tantalum iron boride (Ta₂FeB₂) (P4/mbm) by DFT-r2SCAN -> percent change of axes for 1 percent of volume (a) 0.36, percent change of axes for 1 percent of volume (c) 0.29
MgCdTe2 (Pmc21) by r2SCAN+rVV10 -> percent change of axes for 1 percent of volume (a) 0.34, percent change of axes for 1 percent of volume (b) 0.35, percent change of axes for 1 percent of volume (c) 0.31
AgMg2InTe4 (I-42m) by r2SCAN+rVV10 -> percent change of axes for 1 percent of volume (a) 0.32, percent change of axes for 1 percent of volume (c) 0.36
Nb₂CP (P6₃/mmc) by DFT-r2SCAN -> percent change of axes for 1 percent of volume (a) 0.38, percent change of axes for 1 percent of volume (c) 0.25